{"compound": "orthorhombic GaN", "space_group": "Fmm2", "method": "DFT (LDA)", "unit cell volume [Å³]": 102.9, "number of atoms in the cell": 8}
{"compound": "15R-ZnS", "method": "DFT (PBE)", "unit cell volume (hexagonal axes) [Å³]": 605.1, "number of formula units Z": 15}
{"compound": "tetragonal NbAs", "space_group": "I41md", "method": "DFT (r2SCAN)", "unit cell volume [Å³]": 140.8, "number of formula units Z": 4}
{"compound": "hexagonal AlB2", "space_group": "P6/mmm", "method": "DFT (r2SCAN)", "unit cell volume [Å³]": 25.38, "number of atoms in the cell": 3}